Calculated properties

Within DFT-PBEsol, LiNaLa2Sr2S2Se4 (Amm2) (remark: doubtful: the cell and its end members may not have kept one structure) is found to have a ΔH_mix relative to SrLaNaSSe2 (Cmcm) and SrLaLiSSe2 (Cmcm) of 1.247 meV atom⁻¹.